DFT results

compound	symmetry	case	theory	result
SrScAu2Ga2	P-3m1	-	DFT-HSE06	mean density of states in a window of roughly ±0.2 eV centred on EF 0.353 states/eV per atom
SrCoSn2	Cmcm	119Sn Mössbauer spectrum	DFT-r2SCAN	isomeric shift of Sn referred to CaSnO3 or SnO2 1.94 mm/s; tin quadrupole splitting Δ -1.05 mm/s; Vzz(Sn) 12.5 ×10²¹ V/m²; EFG asymmetry parameter η at the Sn site 0.27